Within GGA-PBE, cubic Ru (Im-3m, #229) is found to have a cell volume (2 atoms) of 28.73 Å³ and a volume per atom of 14.36 Å³. ScAl3 (R-3m) was studied in GGA-PBEsol, where its unit cell volume (hexagonal axes) equals 202.7 Å³ and its number of atoms in the cell equals 12.